DFT results

formula; symmetry; system; theory; remark; result; observed
anti-CdI2-type Ta₂C; -; -; TASK; -; calculated energy gap 0.0 eV; band gap = 0 eV (a metal, no gap)
SrCa₃Hf₄O₁₂; Pm; fluorine substitutional on oxygen, site 1b at 0.09 0.5 0.49, in the growth that favours it most; r²SCAN with HSE06 band edges; -; formation energy ΔEf with the Fermi level at the center of the bandgap -1.09 eV; -
Sc₂Co₃Si; R3̄m; -; r2SCAN; -; "real permittivity ε′ at 633 nm -5.4; absorptive part ε2 of the complex permittivity for 633 nm light 20"; -
BeZnGe₂As₄; I4̄2m; beryllium interstitial; a hydrogen-like model (on r²SCAN's band mass); a hydrogen-like estimate; "donor ionization energy 0.01 eV; deepest defect energy level (above the VBM or below the CBM, whichever is closer) 0.04 eV"; -
As₄SeO₇; P1̄; -; HSE06+D3(BJ); -; calculated smallest valence-to-conduction band gap at the same k-point 3.658 eV; -
V(PO4)F; C2/c; at 300 K; r²SCAN+U; -; "κL along a 12 W/m-K; lattice thermal conductivity along [010] 4.9 W/m-K; lattice thermal conductivity along the c axis 11 W/m-K"; -
TaVMo₂Mn₂Ge₂; P4̄m2; 2 + 2 superlattice; PBEsol; doubtful; maximum local spin moment 1.713 μ_B; -
hexagonal Na₃As (101̄0) with an orthorhombic Fe₃C (010) overlayer; -; -; r²SCAN+rVV10; -; "smallest cross-interface atomic separation 2.55 Å; dipole-induced potential shift at the interface 1.97 eV"; -
B₂AsP; P4̄m2; oxygen substitutional on phosphorus; r²SCAN with HSE06 band edges; -; "(+1/0) level relative to the valence band maximum 0.53 eV; (+1/0) level's depth below the conduction band minimum 1.28 eV"; -
NbC; Fm3̄m; on the lattice of HfC; LDA; -; "density of states within about 0.2 eV of the Fermi energy 0.401 states/eV per atom; mean Fermi speed 7.518 10⁵ m/s; G_Hill 172.2 GPa; Young's modulus (Voigt–Reuss–Hill average) 413.1 GPa; elastic constant C11 496.1 GPa; elastic constant C12 95.57 GPa"; "unstrained NbC (Fm-3m): Young's modulus = 580 GPa; unstrained NbC (cubic, Fm-3m): shear modulus = 200 GPa (293 K); unstrained NbC (rock salt, Fm-3m): C11 = 620 GPa (single crystal), C12 = 200 GPa (single crystal)"
alpha-UO₂(OH)₂; -; electrons as charge carriers; r²SCAN with spin–orbit coupling; The electrons are so heavy that they may hop rather than move in bands, which the calculation assumes; "Seebeck coefficient S at T = 900 K and doping concentration 1e+18 cm⁻³ -837 uV/K; Seebeck coefficient S at T = 900 K and doping concentration 1e+19 cm⁻³ -639 uV/K; Seebeck coefficient S at T = 900 K and doping concentration 1e+20 cm⁻³ -440 uV/K; Seebeck coefficient S at T = 900 K and doping concentration 1e+21 cm⁻³ -243 uV/K"; -
chalcopyrite CuBS₂ (110) with a face-centered cubic Ag (100) overlayer; -; -; r²SCAN+rVV10; this method failed a lab check: work of separation; work per unit area to separate the interface into two free surfaces 0.658 J m-2; -